Simulation summary

Task: estimate the DFT (PBE) result for IIn₂La₂ in P6₃/mmc, #194.
Answer: unit cell volume (10 atoms) 328.3 Å³ and volume per atom 32.83 Å³

Task: estimate the MACE-MPA-0 (machine-learned potential) result for Mg₇S₂Se₂Te₃ in C2/m, #12.
Answer: unit cell volume (28 atoms) 630.0 Å³

Task: estimate the r²SCAN+D4 result for (SCl2)(POCl3) in P1.
Answer: unit cell volume (8 atoms) 206.4 Å³

Q: What does r²SCAN+D3(BJ) give for SSeTi in R-3m, #166?
A: The unit cell volume (hexagonal axes, Z = 6) is 373.2 Å³ and the volume per atom is 20.73 Å³.

Q: What does r²SCAN+rVV10 give for GaNaSeTe in I2₁2₁2₁, #24?
A: The unit cell volume (16 atoms) is 462.2 Å³.

Task: estimate the DFT-LDA result for CoNi₃Si₈ in R-3m, #166.
Answer: unit cell volume (hexagonal axes, 36 atoms) 454.2 Å³

Task: estimate the DFT (PBEsol) result for CoPt₂Si₃Ti₃ in P3m1, #156.
Answer: unit cell volume 144.2 Å³ and number of formula units Z 1

Q: What does TPSS give for Ge₂VW in Pmm2, #25?
A: The unit cell volume is 59.54 Å³ and the number of atoms in the cell is 4.

Q: What does DFT-LDA give for AlFeOsTi in F-43m, #216?
A: The unit cell volume (Z = 4) is 203.9 Å³.

Task: estimate the DFT (r2SCAN) result for LuO₃Y in Pnma, #62.
Answer: unit cell volume (Z = 4) 270.9 Å³

Task: estimate the DFT (r2SCAN) result for CsHg₂Te₄Tl in I222, #23.
Answer: unit cell volume 677.7 Å³ and number of formula units Z 2

Task: estimate the DFT-LDA result for Mg₂Se₄Sn in Fd-3m, #227.
Answer: unit cell volume 1340 Å³, number of atoms in the cell 56 and volume per atom 23.93 Å³

Q: What does DFT (r2SCAN) give for B2 BePd in Pm-3m, #221?
A: The unit cell volume is 22.33 Å³, the number of atoms in the cell is 2 and the volume per atom is 11.16 Å³.

Q: What does DFT (r2SCAN) give for ErN₄Ta₂ in Cmcm, #63?
A: The unit cell volume (28 atoms) is 322.6 Å³ and the volume per atom is 11.52 Å³.

Q: What does DFT (PBEsol) give for Si₃W₂Zn in P4mm, #99?
A: The unit cell volume is 82.41 Å³, the number of atoms in the cell is 6 and the volume per atom is 13.74 Å³.

Task: estimate the r²SCAN+rVV10 result for LiZr3Se6 in P-3m1.
Answer: unit cell volume (10 atoms) 232.6 Å³ and volume per atom 23.26 Å³